Calculated properties

| formula | symmetry | system | theory | remark | result |
|---|---|---|---|---|---|
| hexagonal YNiPtGa | P63mc | - | r²SCAN | - | unscreened intraband plasma energy 4.85 eV; minimum unscreened ħω_p over polarizations 4.09 eV; first (lowest) plasmon energy 3.47 eV; above-plasmon transparency window width 0.00 eV; −ε_1/ε_2 at 633 nm 0.39; fraction of incident sunlight absorbed by an opaque specimen 38 % |
| rhombohedral YBiC3N6 | R3c | - | BEEF-vdW | doubtful: it includes the strain energy of another functional's geometry | ΔH_mix relative to Y2C3N6 (R-3c) and Bi2C3N6 (R-3c) -7.697 meV atom⁻¹ |
| zinc blende Si0.5Ge0.5 | F-43m | B-vacancy pair (B_Ge–V_Ge), alloy with ordered site occupancy | HSE06 | B_Ge–v_Ge(0) can rearrange into a lower defect | spin magnetic moment in the 0 charge state 1 μ_B |
| orthorhombic V2MnCo2NiSb3 | Imm2 | u: 3.0, double counting: fixed, bands: r2scan, kelvin: 600 | r²SCAN+DMFT at 600 K with U = 3 eV and a fixed double counting, paramagnetic, with an assumed rate for phonons | - | DMFT resistivity in the paramagnetic state at 600 K 445 μΩ-cm; paramagnetic DMFT Seebeck coefficient at 600 K -116 uV/K |
| D019 Co3Pt(0001) slab | - | - | r²SCAN | - | surface energy per unit area 2.10 J m⁻² |
| Ca3ScTa3N8 | R-3m | - | r²SCAN | - | shear modulus μ 130 GPa; modulus of elasticity 313 GPa; Poisson's ratio (μ) 0.21; ρ_calc 7.10 g/cc; bulk modulus 177 GPa; elastic anisotropy (universal index) 0.41 |
| cubic Ni2In | Fd-3m | - | r²SCAN | without LO-TO splitting | highest-frequency Γ mode without LO–TO splitting 329 cm⁻¹ |
| CaAgCdO3 | P-1 | - | r²SCAN | - | ρ_calc 6.43 g/cc; energy relative to competing phases 54 meV atom⁻¹; atomization energy per atom 3.95 eV per atom |
| monoclinic La2MgNbO6 | P21/c | - | r²SCAN | - | phonon free energy at 50 K 57 meV atom⁻¹; phonon free energy at 100 K 56 meV atom⁻¹; phonon free energy at 200 K 45 meV atom⁻¹; phonon free energy at 298 K 27 meV atom⁻¹; phonon free energy at 600 K -68 meV atom⁻¹; phonon free energy at 1000 K -249 meV atom⁻¹ |
| naumannite (disilver selenide) | - | CB electrons | r²SCAN + SOC | The undoped crystal's own electrons and holes change the coefficient by 10 μV/K or more up to 10¹⁹ per cm³ at 300 K, up to 10¹⁹ at 600 K and up to 10²⁰ at 900 K, and the second set's often at heavier doping and lower temperature too. Those values hang on the overlap, and on giving electrons and holes the same relaxation time. r2SCAN can close a real gap. HSE06 gives these bands no gap | maximum power factor divided by relaxation time at room temperature 1.3 ×10¹⁰ W/(m K² s); maximum power factor divided by relaxation time at 600 K 3.2 ×10¹⁰ W/(m K² s); maximum power factor divided by relaxation time at 900 K 5.6 ×10¹⁰ W/(m K² s) |
| hexagonal TiPd2In(10-10) slab | P63/mmc | slab thickness = 11.4 Å | LDA | - | N(E) within ~0.2 eV of E_F 0.762 states/eV per atom |
| tetragonal ZrCuGeSb | P4/nmm | - | r²SCAN | - | second-order elastic constant C11 192 GPa; second-order elastic constant C12 74.1 GPa; second-order elastic constant C13 77.8 GPa; second-order elastic constant C33 128 GPa; second-order elastic constant C44 51.7 GPa; second-order elastic constant C66 81.4 GPa |